First-principles data

Within r2SCAN, Ba12Zn6In (space group Im-3) is found to have a modulus of rigidity of 7.7 GPa, an E of 19.6 GPa, a Poisson ratio (ν) of 0.27, a ρ of 4.41 g/cm^3, a bulk modulus (K) of 14.2 GPa and an A^U of 0.01. Pt2VS6 (space group P-1) was studied in r2SCAN+rVV10, where its C44 equals 44.1 GPa, its C55 equals 16.1 GPa, its C66 equals 18.5 GPa, its C14 equals 3.7 GPa, its C15 equals -2.7 GPa and its C16 equals -2.6 GPa. Ca_Y–N_O in cubic yttrium oxide was studied in PBE0 (remark: the host may rearrange around Ca_Y–N_O(+5); Ca_Y–N_O(+5) may not be converged; the host may rearrange around Ca_Y(+1)), where its association energy (Ca_Y^{+1} + N_O^{+4} → (Ca_Y–N_O)^{+5}, energy released on pairing) equals 1.27 eV. Within r2SCAN, Sr3In2F12 (space group P4/mbm) is found to have an EFG V_zz (In) of -4.94 ×10²¹ V/m², an In quadrupolar asymmetry parameter η_Q of 0.65, an absolute value of eQV_zz/h at the indium nucleus of 92.2 MHz and a highest In NQR frequency of 14.8 MHz. BaNi2Ge (space group P63/mmc) was studied in PBEsol, where its average volume per atom equals 20 A^3/atom. Within r2SCAN+rVV10, a film of Ru(0001) on Mo-terminated cubic perovskite-type SrMoO3(001) is found to have a W_sep of 3.00 J m⁻², an adhesion work (no more than twice the surface energy of the metal) of 3.00 J m⁻², a θ_c of 94 deg and an interface distance d_int of 2.12 Å. Ca2Au3GaGe4 (space group P-4m2) was studied in r2SCAN, where its plasma energy equals 4.27 eV, its Fermi velocity v_F (rms) equals 7.92 ×10⁵ m/s, its figure of merit ρ_0λ equals 22.9 ×10⁻¹⁶ Ω m², its lowest free-carrier plasma energy equals 2.52 eV, its largest intraband plasma frequency equals 4.91 eV and its ρλ product along the best axis equals 18.1 ×10⁻¹⁶ Ω m². NaAlSiO4 (space group I-4) (100% unlike-species pairs, I-4 ordering) was studied in HSE06+BSE, where its ground-state direct-exciton binding energy equals 1.175 eV and its 589 nm refractive index with excitonic contributions included equals 1.586. In experiments on NaAlSiO4 (nepheline, P63), the refractive index is 1.537 (at 589 nm).